Computed values

| compound | symmetry | theory | wire-grid PER at 193 nm [dB] | wire-grid transmission for the passed polarisation at 193 nm [%] |
|---|---|---|---|---|
| hcp V | P63/mmc | Meep, on r²SCAN | 8.1 | 27 |
| La2HAsO2 | Cmcm | Meep, on r²SCAN+D4 with the gap of HSE06 | 36.9 | 23 |